DFT results

| formula | theory | lowest optical phonon at the zone centre (negative if imaginary) [cm⁻¹] |
|---|---|---|
| gamma-PbGe4O9 | MACE-MPA-0 (machine-learned potential) | 51.59 |